compound; space group; system; theory; result
SrPt5Ga3; Cmcm; -; DFT-r2SCAN; "hyperbolic bandwidth 0.00 eV; absorptive part ε_2 of the interband dielectric function averaged from 800 to 2500 nm 43"
KrCl2; P42/mnm; -; evGW0@r2SCAN; theoretical bandgap 8.01 eV
Ca3LaRh4Sn8; Cm; at 3 GPa; DFT-PBEsol; DOS within ~0.4 eV of E_F 0.388 states/eV per atom
GaSF; Pnnm; -; r2SCAN + spin-orbit coupling; "spin splitting ΔE_VB 0.00 meV; spin-splitting coefficient α_VB 0.00 eV Å; conduction band spin-splitting energy 0.00 meV; conduction-band spin-splitting coefficient α 0.00 eV Å"
NaFe(SeO4)2; C2/m; -; r2SCAN+U; "elastic stiffness C44 33.8 GPa; elastic stiffness C55 21.5 GPa; elastic stiffness C66 35.1 GPa; elastic stiffness C15 -13.7 GPa; elastic stiffness C25 -7.7 GPa; elastic stiffness C35 -4.8 GPa"
BaCa(CO3)2; P21/m; (001) surface, ending in O over C; DFT-r2SCAN; "energy of filled surface states above the top of the valence band 0.95 eV; tensile surface stress τ averaged over in-plane directions -0.7 N/m"
alpha-quartz BeF2; P3_121; at a temperature of 300 K; DFT-r2SCAN; median speed of heat-carrying phonons 2.6 km s⁻¹
ordered CuIn0.5Al0.5S2; I-42m; Sn_{In} center, in the growth regime where the defect forms most readily; r2SCAN with HSE06 band edges; "formation energy (charge +1, Fermi level at VBM) -0.25 eV; formation energy (charge 0, Fermi level at VBM) 0.81 eV; formation energy (charge -1, Fermi level at VBM) 2.26 eV"
K3AuO(110)/AlInAs2(100) [zincblende (110)] interface; -; -; r2SCAN+rVV10; "work of separation W_sep 0.317 J m-2; shortest nearest-neighbor distance across the interface 3.27 Å; interface dipole potential -2.54 eV"
PbBOF3; P21/c; -; r2SCAN+rVV10; "effective mass of holes at an angle of 12° to [101] 1.7 mₑ; m*_h,b 3.0 mₑ; effective mass of holes at an angle of 13° to [10−1] 5.6 mₑ"
Ag4AuAl; Cmmm; -; DFT-r2SCAN; bulk modulus B 116 GPa
LaNiRu; Imma; -; DFT-r2SCAN; "real part of the dielectric function at 633 nm -0.89; ε″(633 nm) 27"
galaxite (MnAl2O4); -; -; PBEsol, at 300 K with vibrations, on the crystal relaxed again in that; V/N 9.9 Å^3/atom
Ca4Pd3Zn; I4/mcm; -; DFT-r2SCAN; "Ca 3d partial density of states at the Fermi level per eV per Ca atom 0.36; Pd 4d partial density of states at the Fermi level per eV per Pd atom 0.10; Zn 3d partial density of states at the Fermi level per eV per Zn atom 0.005"
hexagonal GaTe; -; -; r2SCAN+rVV10; "average Ga Bader charge 0.49 e; average Te Bader charge -0.49 e"
CeCo2Ge2; I4/mmm; -; DFT-r2SCAN; "interband part of Im ε(ω) at a photon energy of 0.5 eV 40; interband part of Im ε(ω) at a photon energy of 0.75 eV 37; interband part of Im ε(ω) at a photon energy of 1 eV 30; interband part of Im ε(ω) at a photon energy of 1.25 eV 17; interband part of Im ε(ω) at a photon energy of 1.5 eV 17; interband part of Im ε(ω) at a photon energy of 2 eV 13"
WFe3Ni12; P4/mmm; -; DFT-r2SCAN; "minimum iron–nickel bond distance d_min 2.46 Å; first-neighbor distance r(Ni–Ni) 2.49 Å; minimum tungsten–nickel bond distance d_min 2.50 Å"
Fe2OF3; C2; -; r2SCAN+U; "E above hull 38 meV/atom; D_calc 4.42 g/cm³"
Li2ThP2; P-3m1; -; DFT-r2SCAN; "average second-order on-site IFC of Li atoms 42 N/m; average second-order on-site IFC of Th atoms 165 N/m; average second-order on-site IFC of P atoms 109 N/m"
KUOS2; P2_1/m; -; r2SCAN+rVV10 shifted to the HSE06 gap; "static index of refraction (electronic only) 2.06; optical dielectric constant 4.23; real part of the complex refractive index at 589 nm 2.13; birefringence Δn at long wavelengths 0.245; birefringence value (Δn) at λ = 589 nm 0.292; Abbe number 20"
Na2TiSnF8; Cmmm; -; DFT-r2SCAN; "absolute value of eQV_zz/h at the titanium nucleus 11.1 MHz; highest NQR transition frequency for Ti 2.23 MHz; electric field gradient V_zz at Sn -23.4 ×10²¹ V/m²; electric field gradient asymmetry η at the tin nucleus 0.30"
La4PdSn8; Pmm2; -; DFT-r2SCAN; "minimum palladium–tin bond distance d_min 2.62 Å; first-neighbor distance r(Sn–Sn) 2.90 Å; minimum lanthanum–tin bond distance d_min 3.32 Å"
PbGdCuSe3; Cmcm; -; r2SCAN+rVV10; conduction-band effective mass 0.77 mₑ
Ba2TiSnS6; P4mm; -; DFT-r2SCAN; "lattice constant a 6.714 Å; c-axis lattice parameter 5.728 Å; D_calc 4.075 g/cm³; average nearest-neighbor distance 2.522 Å; min. Ti–1NN distance 2.195 Å; longest Ti bond length in the first coordination shell 2.425 Å"